Zr$_6$VRu$_5$ in Immm | r2SCAN | Zr 4d projected DOS at the Fermi level (states/eV per Zr atom) 0.34 | V 3d projected DOS at the Fermi level (states/eV per V atom) 0.45 | Ru 4d projected DOS at the Fermi level (states/eV per Ru atom) 0.20
SrMg$_3$La$_2$ in P4/mmm | MACE-MPA-0 (machine-learned potential) | C$_{44}$ 27.68 GPa | polycrystalline Poisson's ratio ν (Hill average) 0.256
La3FeAg in C2/m | r2SCAN (remark: metallic, and in good metals electrons carry most of the heat) | K/μ 2.33 | longitudinal sound velocity 2.84 km/s | v$_t$ 1.48 km/s | Debye-averaged speed of sound 1.66 km/s | Debye temperature 160 K | theoretical minimum κ$_L$ 0.34 W m-1 K-1
Cs2LiInBi2 in Ibam | r²SCAN+rVV10 | valence-band separation E$_{v1}$ − E$_{v2}$ 0.08 eV
BaIrP in P2$_1$3, dilute N$_{\mathrm{P}}$ center | r2SCAN (remark: with a chemical potential of -2.54 eV for the replaced atom) | solution energy relative to the elemental solute 0.67 eV
TaNb$_2$Ir in P4$_2$/mmc | r2SCAN | Ta 5d projected DOS at the Fermi level (states/eV per Ta atom) 0.37 | Nb 4d projected DOS at the Fermi level (states/eV per Nb atom) 0.50 | Ir 5d projected DOS at the Fermi level (states/eV per Ir atom) 0.28
TaReO$_6$ in Pc | r2SCAN | bulk modulus K 59 GPa
Sr$_2$Cu$_4$GeSi$_3$ in P$\bar{4}$m2 | r2SCAN | average Bader charge of Sr 1.35 e | average Bader charge of Cu -0.34 e | average Bader charge of Ge -0.27 e | average Bader charge of Si -0.36 e
glassy FeCoB (atomic ratio Fe:Co:B = 72:14:14) | r2SCAN (remark: a learned potential made the glass) | phonon heat capacity C$_v$(100 K) in the harmonic approximation 0.232 J/g·K | phonon heat capacity C$_v$(150 K) in the harmonic approximation 0.328 J/g·K | phonon heat capacity C$_v$(200 K) in the harmonic approximation 0.384 J/g·K | phonon heat capacity C$_v$(250 K) in the harmonic approximation 0.417 J/g·K | phonon heat capacity C$_v$(300 K) in the harmonic approximation 0.438 J/g·K | phonon heat capacity C$_v$(400 K) in the harmonic approximation 0.462 J/g·K
Ac$_4$O$_2$S$_3$F$_2$ in P$\bar{3}$m1 | r2SCAN | rms displacement of F along c at 298 K 0.136 Å | rms thermal displacement of F atoms normal to the c axis at 298 K 0.082 Å
Sr$_4$As$_2$O in I4/mmm, (103) facet, terminated by half a plane of Sr, with As beneath, from the bulk band edges | HSE06 | VBM depth below vacuum 2.2 eV
Gd3CuO6 in P-1 | r²SCAN, with a whole hole | absorption cross-section at the first O K-edge peak with a full core hole 0.400 Mb | O K-edge first-peak energy with a full core hole 528.29 eV | O K-edge energy at the first inflection point (full core hole) 527.9 eV | O K-edge XANES main peak position with a full core hole 536.8 eV
CoTiNb$_2$O$_8$ in C2 | HSE06, on the structure from r²SCAN+U | optical dielectric constant 5.46
RbCuPaTe$_3$ in Cmcm | r²SCAN+rVV10 shifted to the HSE06 gap | long-wavelength refractive index 2.56 | optical dielectric constant 6.55 | n at 589 nm 2.82 | static electronic birefringence 0.268 | birefringence at 589 nm 0.385 | threshold energy for direct absorption of 1 per micrometer 2.03 eV
cobaltite (cobalt sulfarsenide) | r2SCAN | bulk modulus K 143 GPa
Ge$_3$Si$_{11}$ in R3m | r²SCAN+SOC | hole effective mass (harmonic mean over directions) 0.195 m_0
MoCl$_6$ in P$\bar{3}$1m | DD-r²SCANH | calculated direct band gap 1.992 eV
Mg$_2$Hf$_2$Zr in I4/mmm | r2SCAN | hyperbolic bandwidth 0.00 eV | average imaginary part of the interband relative permittivity (800–2500 nm) 46
USnO in P4/nmm | r2SCAN | abs(m$_{spin}$) on U (SOC) 1.97 Bohr magnetons | net μ$_{spin}$ (SOC) 2.57 μB per formula unit
Cs$_2$LiAlH$_6$ in P$\bar{3}$m1 | r2SCAN | K/μ 1.47 | longitudinal sound velocity 3.46 km/s | v$_t$ 2.07 km/s | Debye-averaged speed of sound 2.29 km/s | Debye temperature 269 K | theoretical minimum κ$_L$ 0.66 W m-1 K-1
LaMg$_5$ in Cmmm | r2SCAN | ratio of absorption cross-section to particle volume for a small sphere suspended in water at wavelengths of 400 to 700 nm 16 μm²/μm³ | ratio of absorption cross-section to particle volume for a small sphere suspended in water at wavelengths of 700 to 1350 nm 4.0 μm²/μm³
spinel cadmium ferrite | HSE06 | optical dielectric constant 4.90 | real part of the refractive index 2.21 | birefringence 0.000 | below-bandgap Fresnel reflectance 0.143 | electronic polarizability 11.2 Å³ per formula unit; vs lab value: refractive index 2.39 (at 589 nm)
thortveitite-type indium disilicate, Cl$_{\mathrm{O}}$ center, site 2c at 0 0 0.5 | HSE06 (remark: further charges may be stable) | ε(+/0) − E$_v$ 4.64 eV | E$_c$ − ε(+/0) 0.07 eV
SrCoCmO$_4$ in I4mm | HSE06 | largest absolute local magnetic moment on Cm (within atomic spheres) 6.44 Bohr magnetons